DFT results

r²SCAN+rVV10 predicts that C2/m Y2Si2O7(110) on F-43m ZnTe(110) has a work of separation per unit area of 0.38 J m-2, a minimum distance across the interface d_min of 2.01 angstrom and an interface dipole of -0.90 eV. r²SCAN gives YFeGa₂ (space group Cmmm) a n(Y 4d) per atom summed over filled states of 2.0, a mean energy of the filled yttrium 4d states measured from the Fermi level of -2.13 eV, a n(Fe 3d) per atom summed over filled states of 6.7, a mean energy of the filled iron 3d states measured from the Fermi level of -2.47 eV, a n(Ga 4s) per atom summed over filled states of 1.1 and a mean energy of the filled gallium 4s states measured from the Fermi level of -6.73 eV. r²SCAN predicts that Ba₂ZnS₃ (space group Pnma) has a total magnetic moment per atom of 0.00 μB per atom. r²SCAN+rVV10 predicts that hexagonal MoN (10-10) deposited on cubic SrTiO₃ (100) has a minimum distance across the interface d_min of 1.98 angstrom. HSE06 predicts that NaCu₃Se₂ (space group C2/m) has a calculated Eg (direct) of 0.90 eV, a crystal density of 5.48 g/cc and an energy relative to competing phases of -11 meV atom⁻¹. r²SCAN predicts that BiCu₃Se₄ (space group Pmn2₁) has a Drude plasma frequency of 2.18 eV, a vF,rms of 2.36 ×10⁵ m/s, a ρ0λ product of 26.4 ×10⁻¹⁶ Ω m², a smallest intraband plasma frequency of 1.91 eV, a ħω_p (max) of 2.50 eV and a product of resistivity and electron mean free path along the most favourable axis of 20.8 ×10⁻¹⁶ Ω m². r²SCAN predicts that RaNb₈O₁₄ (space group Pbam) has a bulk elastic modulus of 191 GPa. r²SCAN+rVV10 predicts that Tl₂AsOF₅ (space group I4mm) has an in-plane (ab) hole effective mass of 1.0 m_e and a m*h,∥c of 11 m_e. PET-OMat-S (machine-learned potential) gives Nb substituting for Ti (next to 7 Al and 7 Ti) in Ti3Al2 (space group R-3m) (1 in 21) a substitution energy E_sub of 0.24 eV. r²SCAN gives ZrBi (space group P2₁3) a 11 component of the elastic stiffness tensor in Voigt notation of 184 GPa, a 12 component of the elastic stiffness tensor in Voigt notation of 53.9 GPa and a 44 component of the elastic stiffness tensor in Voigt notation of 40.3 GPa. r²SCAN+U predicts that CuHF₃ (space group P2₁/c) has an E_f of -1.77 eV/atom. r²SCAN+rVV10 gives melt-quenched amorphous SnO₂-MgO (molar ratio 70:30) (remark: a learned potential made the glass) a harmonic cV at 100 K of 0.169 kJ/(kg K), a harmonic cV at 150 K of 0.261 kJ/(kg K), a harmonic cV at 200 K of 0.335 kJ/(kg K), a harmonic cV at 250 K of 0.390 kJ/(kg K), a harmonic cV at 300 K of 0.430 kJ/(kg K) and a harmonic cV at 400 K of 0.481 kJ/(kg K). r²SCAN predicts that CoNi₂InB (space group P4/mmm) has a Drude plasma frequency of 3.34 eV, a vF,rms of 3.55 ×10⁵ m/s, a ρ0λ product of 16.6 ×10⁻¹⁶ Ω m², a smallest intraband plasma frequency of 2.56 eV, a ħω_p (max) of 3.67 eV and a product of resistivity and electron mean free path along the most favourable axis of 13.9 ×10⁻¹⁶ Ω m². r²SCAN+U gives V2Mo3O12 (space group C2/c) a crystal density of 3.28 g/cc and an energy relative to competing phases of 10 meV atom⁻¹. r²SCAN+rVV10 predicts that potassium ytterbium diselenide (KYbSe₂) (space group R-3m) has a modulus of the Yb atomic spin moment with SO coupling of 0.61 μ_B. HSE06 + SOC gives AsP3 (space group Cm) a Seebeck coefficient S (undoped, DOS scattering, 300 K) of -488 uV/K, a Seebeck coefficient S (undoped, DOS scattering, 600 K) of -168 uV/K and a Seebeck coefficient S (undoped, DOS scattering, 900 K) of -71 uV/K.